rhombohedral Pt3Se4(0001) slab [R-3m], Se-terminated, with Pt beneath | r2SCAN+rVV10 | surface energy γ̄ (mean of top and bottom surfaces): 0.30 J/m² | work of cleavage: 37.8 meV/Å^2 | average isotropic surface stress (positive = tensile): 0.4 N/m
monoclinic MnV2Se4(20-1) slab [C2/m], Se-terminated, with VSe beneath | r²SCAN | surface energy γ̄ (mean of top and bottom surfaces): 0.32 J/m² | average isotropic surface stress (positive = tensile): 1.1 N/m
tetragonal CuMg2GaS4(110) slab [I-42m], CuGaS2-terminated, with Mg2S2 beneath and, on the other side, Mg2S2-terminated, with CuGaS2 beneath | r²SCAN | surface energy γ̄ (mean of top and bottom surfaces): 0.61 J/m² | average isotropic surface stress (positive = tensile): 0.2 N/m
orthorhombic Na2Ga2GeSe6(100) slab [Fdd2], Se-terminated, with Na beneath and, on the other side, Se-terminated, with Ge beneath | r2SCAN+rVV10 | surface energy γ̄ (mean of top and bottom surfaces): 0.60 J/m² | height of occupied surface states above the valence-band maximum (VBM): 0.86 eV | average isotropic surface stress (positive = tensile): 0.0 N/m
trigonal RbW3Cl9(10-10) slab [P-3], terminated by 2 Cl, with Cl beneath | r2SCAN+U | surface energy γ̄ (mean of top and bottom surfaces): 0.079 J/m² | average isotropic surface stress (positive = tensile): 0.1 N/m
cubic La3InB(100) slab [Pm-3m], La2B-terminated, with LaIn beneath and, on the other side, LaIn-terminated, with La2B beneath | r²SCAN | surface energy γ̄ (mean of top and bottom surfaces): 0.72 J/m² | average isotropic surface stress (positive = tensile): 0.5 N/m
weberite-type Gd3NbO7(110) slab [Cmcm], terminated by half a layer of O, with 2 O and Gd beneath and, on the other side, terminated by half a layer of O, with 3 O beneath | r²SCAN | surface energy γ̄ (mean of top and bottom surfaces): 1.02 J/m² | height of occupied surface states above the valence-band maximum (VBM): 0.40 eV | average isotropic surface stress (positive = tensile): 1.7 N/m
monoclinic Ag3CrF7(100) slab [Cm], terminated by half a layer of F, with 2 F and F beneath and, on the other side, terminated by half a layer of F, with F beneath | r²SCAN | surface energy γ̄ (mean of top and bottom surfaces): 0.42 J/m² | average isotropic surface stress (positive = tensile): 0.5 N/m
monoclinic Cu3Ti2Ta2O12(001) slab [C2/m], terminated by 2 O, with O beneath and, on the other side, terminated by 2 O, with Cu2Ti2O2 beneath | r²SCAN | surface energy γ̄ (mean of top and bottom surfaces): 1.20 J/m² | height of occupied surface states above the valence-band maximum (VBM): 0.19 eV | depth of empty surface states below the conduction band minimum: 0.29 eV | average isotropic surface stress (positive = tensile): 1.8 N/m
cubic BaPdSi(111) slab [P213], Pd-terminated, with 3 Si beneath and, on the other side, Ba-terminated, with Si beneath | r²SCAN | surface energy γ̄ (mean of top and bottom surfaces): 1.01 J/m² | average isotropic surface stress (positive = tensile): 0.1 N/m
Sc3IrZn2 [Cmmm], (110) surface, ending in Sc over Zn, Sc and Ir and, on the other side, ending in Zn over Sc and Ir | r²SCAN | surface energy γ̄ (mean of top and bottom surfaces): 1.64 J/m² | average isotropic surface stress (positive = tensile): 0.4 N/m
triclinic SrCaYBiO6(001) slab [P-1], SrCaO2-terminated, with O beneath and, on the other side, terminated by 2 O, with YBi beneath | r²SCAN | surface energy γ̄ (mean of top and bottom surfaces): 1.11 J/m² | height of occupied surface states above the valence-band maximum (VBM): 0.49 eV | depth of empty surface states below the conduction band minimum: 0.76 eV | average isotropic surface stress (positive = tensile): 0.5 N/m
Cu6Fe2SnS8 [P-4m2], (111) surface, ending in Cu2FeSnS4 over Cu4FeS4 and, on the other side, ending in Cu4FeS4 over Cu2FeSnS4 | r²SCAN | surface energy γ̄ (mean of top and bottom surfaces): 0.62 J/m² | average isotropic surface stress (positive = tensile): 0.3 N/m
orthorhombic Y3Ge5(031) slab [Fdd2], Ge-terminated, with Ge and 3 Y beneath and, on the other side, Ge-terminated, with Ge and Ge beneath | r²SCAN | surface energy γ̄ (mean of top and bottom surfaces): 0.87 J/m² | average isotropic surface stress (positive = tensile): 1.2 N/m
LaIr3 [R-3m], (10-11) surface, ending in La over Ir and, on the other side, ending in Ir over La | r²SCAN | surface energy γ̄ (mean of top and bottom surfaces): 1.82 J/m² | average isotropic surface stress (positive = tensile): 3.8 N/m
WRu3 [Pmm2], (001) surface, ending in Ru over W and, on the other side, ending in Ru over Ru and W | r²SCAN | surface energy γ̄ (mean of top and bottom surfaces): 2.75 J/m² | average isotropic surface stress (positive = tensile): 3.8 N/m
A15 V3Co(100) slab, terminated by half a layer of V, with V2Co beneath | r²SCAN | surface energy γ̄ (mean of top and bottom surfaces): 3.24 J/m² | average isotropic surface stress (positive = tensile): 3.0 N/m
monoclinic Sr6Y2Al4O15(100) slab [C2], O-terminated, with O and Al beneath and, on the other side, O-terminated, with O and SrYO beneath | r²SCAN | surface energy γ̄ (mean of top and bottom surfaces): 1.19 J/m² | height of occupied surface states above the valence-band maximum (VBM): 0.95 eV | depth of empty surface states below the conduction band minimum: 0.46 eV | average isotropic surface stress (positive = tensile): 1.1 N/m
monoclinic Cu2Al2SeS3(001) slab [C2], S-terminated, with Al beneath and, on the other side, Cu-terminated, with Se beneath | r²SCAN | surface energy γ̄ (mean of top and bottom surfaces): 0.56 J/m² | depth of empty surface states below the conduction band minimum: 0.10 eV | average isotropic surface stress (positive = tensile): 0.1 N/m
monoclinic Cu6Zn3Sn3Se4S8(010) slab [Cm], Zn3Sn3Se4S2-terminated, with Cu6S6 beneath and, on the other side, Cu6S6-terminated, with Zn3Sn3Se4S2 beneath | r²SCAN | surface energy γ̄ (mean of top and bottom surfaces): 0.50 J/m² | average isotropic surface stress (positive = tensile): 0.4 N/m
orthorhombic AgGaTeSe(011) slab [I212121], Se-terminated, with Ga beneath and, on the other side, Ag-terminated, with Te beneath | r2SCAN+rVV10 | surface energy γ̄ (mean of top and bottom surfaces): 0.42 J/m² | average isotropic surface stress (positive = tensile): 0.2 N/m
cubic magnesium monosulfide(210) slab [F-43m], terminated by half a layer of Mg, with S beneath | r²SCAN | surface energy γ̄ (mean of top and bottom surfaces): 0.93 J/m² | height of occupied surface states above the valence-band maximum (VBM): 0.73 eV | depth of empty surface states below the conduction band minimum: 0.18 eV | average isotropic surface stress (positive = tensile): 0.4 N/m
perovskite caesium cadmium fluoride(100) slab, CsF-terminated, with CdF2 beneath and, on the other side, CdF2-terminated, with CsF beneath | r²SCAN | surface energy γ̄ (mean of top and bottom surfaces): 0.43 J/m² | depth of empty surface states below the conduction band minimum: 0.37 eV | average isotropic surface stress (positive = tensile): 1.0 N/m
tetragonal Cu2MnGaS4(101) slab [I-42m], terminated by half a layer of S, with Mn beneath and, on the other side, terminated by half a layer of S, with Cu beneath | r²SCAN | surface energy γ̄ (mean of top and bottom surfaces): 0.73 J/m² | average isotropic surface stress (positive = tensile): 0.2 N/m
Y9In3N2 [P-3m1], (10-10) surface, ending in YIn over 2 Y and, on the other side, ending in 2 Y over YInN, 2 Y and YInN | r²SCAN | surface energy γ̄ (mean of top and bottom surfaces): 1.16 J/m² | average isotropic surface stress (positive = tensile): 1.1 N/m
tetragonal Cu4HfTe4(112) slab [I-42m], Hf-terminated, with Te beneath and, on the other side, Cu-terminated, with 2 Cu, Cu and 3 Te beneath | r2SCAN+rVV10 | surface energy γ̄ (mean of top and bottom surfaces): 0.61 J/m² | depth of empty surface states below the conduction band minimum: 0.78 eV | average isotropic surface stress (positive = tensile): 0.0 N/m
rhombohedral Sr3Lu4O9(10-14) slab [R3], O-terminated, with Sr beneath and, on the other side, Lu-terminated, with O beneath | r²SCAN | surface energy γ̄ (mean of top and bottom surfaces): 1.37 J/m² | average isotropic surface stress (positive = tensile): 1.0 N/m